Task: estimate the r²SCAN result for pyrochlore In2Si2O7 (T/K = 300).
Answer: wavenumber below which vibrational modes carry 50% of the heat current 90 1/cm and wavenumber below which vibrational modes carry 90% of the heat current 523 1/cm